- monoclinic hafnium dioxide in P21/c, S(O)–Ta(Hf) pair: r²SCAN (remark: a level of S_O–Ta_Hf may be missing) binding energy of the complex (energy cost of separating the pair) for S(O)[+2] + Ta(Hf)[+1] → (S(O)-Ta(Hf))[+3] -0.44 eV, binding energy of the complex (energy cost of separating the pair) for S(O)[0] + Ta(Hf)[+1] → (S(O)-Ta(Hf))[+1] 0.12 eV, binding energy of the complex (energy cost of separating the pair) for S(O)[0] + Ta(Hf)[0] → (S(O)-Ta(Hf))[0] 0.35 eV, binding energy of the complex (energy cost of separating the pair) for S(O)[0] + Ta(Hf)[−1] → (S(O)-Ta(Hf))[−1] 0.62 eV